{"compound": "rock-salt KBr", "space_group": "#225", "method": "GW (G₀W₀@PBEsol)", "calculated E_g (direct) [eV]": 7.095, "experiment": "band gap 7.4 eV"}